First-principles data

compound; space group; functional; result
cubic SrMnF6; Fm-3m, #225; r2SCAN+U; "separation between the lowest conduction band and the next one of the same spin 0.00 eV; hole effective mass 15 m_e; m_dh* 30 m_e; effective density of states at the valence band edge at room temperature 4.1e+21 cm^-3; energy separation to the next valence band of the same spin 0.00 eV"
tetragonal Li2GdHoF8; I-4, #82; r2SCAN; "separation between the lowest conduction band and the next one of the same spin 0.00 eV; spin splitting between the conduction band edges 1.78 eV; hole effective mass 22 m_e; m_dh* 16 m_e; effective density of states at the valence band edge at room temperature 1.5e+21 cm^-3; energy separation to the next valence band of the same spin 0.04 eV"